Calculated properties

Ga3Y2Ge in Pmm2 by r2SCAN -> E above hull 0.0 meV atom⁻¹, cohesion energy 4.20 eV atom⁻¹, total DOS at the Fermi energy 0.29 per eV per atom, bare Sommerfeld coefficient 4.14 mJ/(mol K²), calculated density 6.19 g/cc